Calculated properties

Mg2FeV3O11 in P-1; r²SCAN+U; hole mass (at 17° from [1−10]) 9.1 m_e; hole mass (at 11° from the normal to the ab plane) 22 m_e
AgC4N3 in Ima2; r²SCAN and r²SCAN+rVV10; electronic permittivity 3.38; ionic permittivity 2.38; refractive index 1.84; birefringence 0.347; reflectance below the gap 0.087; electronic polarisability 12.5 Å³ per formula unit
tungsten molybdenum telluride W2MoTe6 in P3m1, no. 156; r²SCAN+rVV10; electrons per atom (filled shells, Te 5p) 4.1; band centre from the valence band top (filled shells, Te 5p) -3.20 eV
zinc beryllium sulfide Zn2BeS3 in P-4m2, no. 115, (201) surface; DFT (r2SCAN); surface energy 0.66 J/m2
Ge3S5Se in Cm, no. 8; SCAN+rVV10; volume 20.5 Å³/atom
ZrIrPt2 in P4/mmm; DFT (r2SCAN); resistivity times mean free path along worst axis 13.1 ×10⁻¹⁶ Ω m²
MgCd2C3N6 in C2/m; hybrid DFT (HSE06) (remark: doubtful: it includes the strain energy of another functional's geometry); energy of mixing from MgCN2 and CdCN2 in the R-3m structure 4.038 meV/atom
CaSi2O5 in P-1, Li on Ca's site, site 2i at 0.11 0.53 0.21, in the growth that favours it most; r²SCAN with HSE06 band edges (remark: further charges may be stable); formation energy with Fermi level at valence band top (charge +1) 2.46 eV; formation energy with Fermi level at valence band top (charge 0) 1.64 eV; formation energy with Fermi level at valence band top (charge -1) 3.23 eV
C12H16Br2MnN8 in C2/c, no. 15; r²SCAN+rVV10; Curie Weiss temperature -0.43 K
CePd6Cd in P4/mmm; DFT (r2SCAN); states at the Fermi level 0.24 per eV per atom
Pb2TiO(AsO4)2 in P21/c; DFT (r2SCAN); distance to the next valence band 0.00 eV
AgAuSe4 in P2/c; r²SCAN shifted to the HSE06 gap; calculated onset above band gap 0.78 eV; onset of direct absorption at 10 per μm 1.43 eV; direct absorption at 589 nm 44 per μm; efficiency of an ideal solar cell 0.5 μm thick by direct absorption 9.0 %
MgTi2O2(PO4)2 in P2_1/c, no. 14, substitutional Al on the Mg site (Al(Mg)); r²SCAN with HSE06 band edges (remark: further charges may be stable); emission width at 300 K (hole capture at charge 0) 0.74 eV
Ba3P6O6N8 in P-3, no. 147, interstitial N (N(i)); r²SCAN with HSE06 band edges (remark: further charges may be stable); transition level below conduction band (+3/+2) 5.51 eV; transition level above valence band (+2/+1) 1.14 eV; transition level below conduction band (+2/+1) 4.89 eV; transition level above valence band (+1/-1) 1.82 eV; transition level below conduction band (+1/-1) 4.21 eV
Pt-Ni compound Pt5Ni4 in C2/m, no. 12; DFT (r2SCAN); magnetic moment 0.61 μB/atom
potassium actinium neptunium sulfide K3Ac3NpS8 in R-3m, no. 166; r²SCAN+rVV10; sizes of spin moments (with spin-orbit coupling, Np) 2.80 μB